Computed values

- Mn6Ga6AlSi5 (P4mm), double counting: fixed, bands: pbesol, kelvin: 600: PBEsol+DMFT at 600 K with a fixed double counting magnetic-ion contribution to the states at the poorer edge of the DMFT gap (0 if there is no gap or a wide band sets it) 0.00 %, mean long-time local moment on manganese in dynamical mean-field theory 0.32 Bohr magnetons
- NbWSSe3 (Pmn21), 2D form, 1L: rVV10 energy of cleavage 0.48 J m⁻²
- MgCN2 (P63/mmc): r2SCAN shifted to the HSE06 gap refractive index at 589 nm (E ⊥ c) 1.62, c-axis refractive index at 589 nm 2.35
- PrNiGe3 (Cmmm): DFT-r2SCAN cell volume per atom 18.9 Å3/atom
- ZnInGa (C2/m): DFT-r2SCAN heat of formation 0.06 eV per atom
- MgZn4Se5 (I-4m2): vdW-DF2 cell volume per atom 26.1 Å3/atom
- RuRhGaSn (F-43m): DFT-r2SCAN DOS at the Fermi level (SOC included) 0.37 per eV per atom
- Cu2HgSiTe2Se2 (C2), Te-site N: DFT-HSE06 (0/−) acceptor level above the valence band 0.02 eV, (0/−) acceptor level below the conduction band 0.81 eV